Within r2SCAN, NiPd9Cu2 (P4/mmm) is found to have a Ni–Pd nearest-neighbor distance of 2.70 Å, a shortest Pd–Pd distance of 2.70 Å and a Pd–Cu nearest-neighbor distance of 2.71 Å.

Within r2SCAN+U+rVV10, Cs3KMn2Br8 (P-3m1) is found to have an absolute value of the nuclear quadrupole coupling constant of manganese of 25.9 MHz and a Mn NQR frequency ν_NQR (highest line) of 7.78 MHz.

V on Si's site in Ba2SiSe4 (P21/m) (in the growth that favours it most) was studied in r2SCAN+rVV10 with HSE06 band edges, where its formation energy with the Fermi level at midgap equals -0.04 eV.

Within HSE06, the (10-10) surface of CdCo2F6 (P-31m) (9.0 Å film) is found to have a surface energy γ of 0.70 J/m2.

Zn2AuNb (Cmmm) was studied in optB88-vdW, where its density of states within about 0.4 eV of the Fermi energy equals 0.419 states/eV per atom.

Within r2SCAN, Ag4InP10 (R3m) is found to have a perceptual lightness L* of 65, a CIELAB a* of -1, a CIELAB yellow-blue coordinate b* of -2 and a CIELAB chroma C* of 2.

When AlCuO2 (rhombohedral, R-3m) is measured, the density is 5.104 g/cm³ (X-ray). Within r2SCAN+U+rVV10, 2H-AlCuO2 is found to have a ρ of 5.16 g/cm3 and an energy above the lowest-energy combination of other phases of -44 meV atom⁻¹.

Sr3Au2Sn7 (P2/m) was studied in r2SCAN, where its small-sphere absorption in water over the 400–700 nm range equals 18 μm²/μm³ and its small-sphere absorption in water over the 700–1350 nm range equals 4.0 μm²/μm³.

Within PBEsol, Ta3CN (R3m) is found to have a modulus of rigidity of 139 GPa and a Young's modulus (Y) of 362 GPa.

Within HSE06+SOC, holes in CaAg6F8 (R-3) (remark: The holes are so heavy that they may hop rather than move in bands, which the calculation assumes) is found to have a Seebeck coefficient at 900 K and a carrier concentration of 1e+18 cm⁻³ of 865 uV/K, a Seebeck coefficient at 900 K and a carrier concentration of 1e+19 cm⁻³ of 666 uV/K, a Seebeck coefficient at 900 K and a carrier concentration of 1e+20 cm⁻³ of 468 uV/K and a Seebeck coefficient at 900 K and a carrier concentration of 1e+21 cm⁻³ of 269 uV/K.

Within r2SCAN+rVV10 shifted to the HSE06 gap, CH3EuO7S (P43) is found to have a refractive index in the long-wavelength limit of 1.75, an ε_inf of 3.05, a n(589 nm) of 1.86, a Δn (long-wavelength limit) of 0.045, a Δn at 589 nm of 0.061 and an Abbe number V_d of 4.4.

Within r2SCAN, RhRuMnHf (F-43m) is found to have an elastic constant C11 of 295 GPa, an elastic constant C12 of 138 GPa and an elastic constant C44 of 94.6 GPa.